Computed values

At the DFT-r2SCAN level, RbPaGeO5 in C2/c shows an electric field gradient Vzz at Rb of 6.34 ×10²¹ V/m², an electric field gradient asymmetry η at the rubidium nucleus of 0.91, a Rb NQCC (absolute value) of 20.5 MHz, a highest pure quadrupole resonance frequency of rubidium of 11.6 MHz, an electric field gradient Vzz at Pa of 50.9 ×10²¹ V/m² and an electric field gradient asymmetry η at the protactinium nucleus of 0.14. According to DFT-r2SCAN, Sr4CdZn in P4/mmm has an electric field gradient Vzz at Cd of -0.50 ×10²¹ V/m², an electric field gradient asymmetry η at the cadmium nucleus of 0.00, an electric field gradient Vzz at Zn of 0.35 ×10²¹ V/m², an electric field gradient asymmetry η at the zinc nucleus of 0.00, a Zn NQCC (absolute value) of 1.04 MHz and a highest pure quadrupole resonance frequency of zinc of 0.312 MHz. At the DFT-r2SCAN level, Ca2MnPt3Si4 in P-4m2 shows an electric field gradient Vzz at Ca of 1.19 ×10²¹ V/m², an electric field gradient asymmetry η at the calcium nucleus of 0.21, a Ca NQCC (absolute value) of 1.17 MHz, a highest pure quadrupole resonance frequency of calcium of 0.250 MHz and an electric field gradient Vzz at Mn of 1.27 ×10²¹ V/m². According to DFT-r2SCAN, IrInGa in Pnma has an electric field gradient Vzz at In of -5.03 ×10²¹ V/m², an electric field gradient asymmetry η at the indium nucleus of 0.44, an In NQCC (absolute value) of 93.9 MHz, a highest pure quadrupole resonance frequency of indium of 15.4 MHz, an electric field gradient Vzz at Ga of -4.90 ×10²¹ V/m² and an electric field gradient asymmetry η at the gallium nucleus of 0.40. According to DFT-r2SCAN, La2PtGa10 in I4/mmm has an electric field gradient Vzz at La of 3.80 ×10²¹ V/m², an electric field gradient asymmetry η at the lanthanum nucleus of 0.00, a La NQCC (absolute value) of 19.0 MHz and a highest pure quadrupole resonance frequency of lanthanum of 4.06 MHz. At the DFT-r2SCAN level, Zr2P3S in P4mm shows an electric field gradient Vzz at S of -3.51 ×10²¹ V/m², an electric field gradient asymmetry η at the sulfur nucleus of 0.00, a S NQCC (absolute value) of 5.90 MHz and a highest pure quadrupole resonance frequency of sulfur of 2.95 MHz. At the DFT-r2SCAN level, La2ScRh4Si3 in P-4m2 shows an electric field gradient Vzz at La of 7.13 ×10²¹ V/m², an electric field gradient asymmetry η at the lanthanum nucleus of 0.98, a La NQCC (absolute value) of 35.5 MHz, a highest pure quadrupole resonance frequency of lanthanum of 6.83 MHz, an electric field gradient Vzz at Sc of 3.31 ×10²¹ V/m² and an electric field gradient asymmetry η at the scandium nucleus of 0.00. At the r2SCAN+rVV10 level, K6OBr2Cl2 in C2/m shows an electric field gradient Vzz at O of 1.32 ×10²¹ V/m², an electric field gradient asymmetry η at the oxygen nucleus of 0.78, an O NQCC (absolute value) of 0.819 MHz, a highest pure quadrupole resonance frequency of oxygen of 0.224 MHz, an electric field gradient Vzz at Br of -1.84 ×10²¹ V/m² and an electric field gradient asymmetry η at the bromine nucleus of 0.86. According to r2SCAN+rVV10, BaHgGeS4 in Ama2 has an electric field gradient Vzz at Ba of 5.58 ×10²¹ V/m², an electric field gradient asymmetry η at the barium nucleus of 0.91, a Ba NQCC (absolute value) of 31.8 MHz, a highest pure quadrupole resonance frequency of barium of 18.0 MHz, an electric field gradient Vzz at Ge of -3.57 ×10²¹ V/m² and an electric field gradient asymmetry η at the germanium nucleus of 0.53. According to DFT-r2SCAN, Ca2ScPd4Ga3 in P-4m2 has an electric field gradient Vzz at Ca of 0.98 ×10²¹ V/m², an electric field gradient asymmetry η at the calcium nucleus of 0.49, a Ca NQCC (absolute value) of 0.964 MHz, a highest pure quadrupole resonance frequency of calcium of 0.201 MHz, an electric field gradient Vzz at Sc of 2.05 ×10²¹ V/m² and an electric field gradient asymmetry η at the scandium nucleus of 0.00. According to r2SCAN+U, Ra2Cu3O4Cl2 in I4/mmm has an electric field gradient Vzz at Ra of -10.8 ×10²¹ V/m², an electric field gradient asymmetry η at the radium nucleus of 0.01, an electric field gradient Vzz at O of 8.79 ×10²¹ V/m², an electric field gradient asymmetry η at the oxygen nucleus of 0.52, an O NQCC (absolute value) of 5.44 MHz and a highest pure quadrupole resonance frequency of oxygen of 1.56 MHz. According to r2SCAN+U, CaTiV(PO4)3 in Cc has an electric field gradient Vzz at Ca of -5.15 ×10²¹ V/m², an electric field gradient asymmetry η at the calcium nucleus of 0.04, a Ca NQCC (absolute value) of 5.08 MHz, a highest pure quadrupole resonance frequency of calcium of 1.09 MHz, an electric field gradient Vzz at Ti of -0.27 ×10²¹ V/m² and an electric field gradient asymmetry η at the titanium nucleus of 0.33.